[PBE] AgS2 (Pa-3): volume of the unit cell (Z = 4) = 243.4 Å³
[r2SCAN] MgPd2In2Sn intermetallic (R3m, no. 160): volume of the unit cell (hexagonal axes, Z = 3) = 385.0 Å³
[SevenNet-l3i5 (machine-learned potential)] mercury gold aluminum oxide (HgAuAlO4) (R3m, no. 160): volume of the unit cell (hexagonal axes, 21 atoms) = 274.0 Å³
[PBEsol] Ca5YAg3 intermetallic (Amm2, no. 38): volume of the unit cell = 515.1 Å³, number of atoms in the cell = 18
[r2SCAN] V4Te3Se5 (Pm, no. 6): volume of the unit cell = 258.7 Å³, number of formula units Z = 1
[optB88-vdW] zinc-blende SiGe: volume of the unit cell = 175.0 Å³, number of formula units Z = 4
[PBEsol] ZnLiBO3 (P-1, no. 2): volume of the unit cell (12 atoms) = 119.2 Å³
[PBE+D3] niobium triselenide (P2_1/m, no. 11): volume of the unit cell (Z = 6) = 501.1 Å³